Calculated properties

- tetragonal Zn3InO4 [I-42m, tetragonal], spin-orbit: if heavy: isotropic Eliashberg theory in r2SCAN Tc (isotropic Migdal–Eliashberg) 1.3 K
- tetragonal Zr5MoZn4 [P4/mmm, tetragonal]: DFT (r2SCAN) average volume per atom 18.5 Å³/atom
- monoclinic Ni2IrZn8 [C2/m, monoclinic]: DFT (r2SCAN) main component Vzz of the EFG tensor at Ni 1.20 ×10²¹ V/m², (Vxx − Vyy)/Vzz at the Ni site 0.65, magnitude of CQ(Ni) 4.71 MHz, highest pure quadrupole resonance frequency of nickel 2.51 MHz
- α-Al(100)/trigonal Te(10-10) interface: r2SCAN+rVV10 shortest film–substrate distance 2.66 angstrom, interfacial dipole -0.275 eV
- monoclinic hafnia [P21/c, monoclinic], W_Hf-H_i: DFT (r2SCAN) (remark: some electrons of W_Hf–H_i(-2) may be the host's own) trap level Et − Ev (-/2-) 4.19 eV
- monoclinic La2ZnRuO6 [P21/m, monoclinic]: DFT (r2SCAN) average volume per atom 12.6 Å³/atom
- trigonal Cr5Se6 [P-31c, trigonal]: DFT (r2SCAN) DOS at the Fermi level 0.37 per eV per atom
- orthorhombic CsBiHgTe3 [Cmcm, orthorhombic]: r2SCAN+rVV10 shifted to the HSE06 gap n (E ∥ a, λ = 589 nm) 4.42, index of refraction for b-polarized light (589 nm) 3.55, real part of the refractive index for E ∥ c at 589 nm 4.53